DFT results

ScB3N4 in #215, P-42m order | OFR2 (remark: doubtful: a label or description may not fit the structure that was computed) | ΔE relative to the P-43m configuration 0.000 meV per atom